[r2SCAN+U] LiCrO2 in Fd-3m: cell volume V (64 atoms) = 557.4 Å³, volume per atom = 8.710 Å³
[PET-OMat-S (machine-learned potential)] FePt4Pd4 in I4/mmm: cell volume V (18 atoms) = 272.4 Å³
[r2SCAN] Cu3Ge in Pm-3m: cell volume V = 49.56 Å³, number of atoms in the cell = 4
[PBEsol+D3(BJ)] AuAg2In in P-6m2: cell volume V (Z = 1) = 69.57 Å³